| Compound | Space group | Case | Functional | Result |
|---|---|---|---|---|
| Pt3Mg | Pm-3m, #221 | - | r²SCAN | lowest optical phonon at the zone centre (negative if imaginary) 117.2 cm⁻¹; electron-phonon coupling constant λ 0.519; electrons' mean free path at 300 K 6.318 nm |
| BaZrV2O8 | P-3m1 | electrons | HSE06 with spin–orbit coupling | highest power factor over relaxation time (300 K) 9.8 ×10¹⁰ W/(m K² s); highest power factor over relaxation time (600 K) 24 ×10¹⁰ W/(m K² s); highest power factor over relaxation time (900 K) 35 ×10¹⁰ W/(m K² s) |